{"compound": "monoclinic AgTa3O8", "space_group": "P21/c, no. 14", "method": "r2SCAN meta-GGA", "mean Bader charge on silver atoms [e]": 0.76, "mean Bader charge on tantalum atoms [e]": 3.02, "mean Bader charge on oxygen atoms [e]": -1.23}